Computed values

AlGaSe3 (Pmm2), 1 + 1 superlattice by hybrid DFT (HSE06) -> average bond length from Al to its 4 closest atoms 2.408 Å